DFT results

costibite CoSbS in Pmn2₁ / DFT-r2SCAN / NN Co–S separation: 2.29 Å / NN Co–Sb separation: 2.47 Å